[r2SCAN] Ca2NpVO6 (space group #14): sizes of spin moments (with spin-orbit coupling, Np) = 1.84 μB, sizes of spin moments (with spin-orbit coupling, V) = 1.39 μB, net spin moment (with spin-orbit coupling) = 3.88 μB per formula unit
[r²SCAN+rVV10] BaLaRh2Sb2 (space group P-3m1): sizes of spin moments (with spin-orbit coupling, Rh) = 0.23 μB
[r²SCAN+U] Fr2Fe3F8 (space group #12): sizes of spin moments (with spin-orbit coupling, Fe) = 3.47 μB, net spin moment (with spin-orbit coupling) = 11.99 μB per formula unit
[r2SCAN] PaAsSe (space group #139): sizes of spin moments (with spin-orbit coupling, Pa) = 0.57 μB
[r2SCAN] HfVZn4 (space group F-43m): sizes of spin moments (with spin-orbit coupling, V) = 2.47 μB, net spin moment (with spin-orbit coupling) = 2.80 μB per formula unit
[r²SCAN+rVV10] MnTeSe4 (space group #12): sizes of spin moments (with spin-orbit coupling, Mn) = 3.37 μB, net spin moment (with spin-orbit coupling) = 3.03 μB per formula unit
[r²SCAN+U+rVV10] RbTl3Mn2Cl9 (space group P-3m1): sizes of spin moments (with spin-orbit coupling, Mn) = 4.13 μB, net spin moment (with spin-orbit coupling) = 9.00 μB per formula unit
[r2SCAN] CrPt3Cu2 (space group #65): sizes of spin moments (with spin-orbit coupling, Cr) = 2.88 μB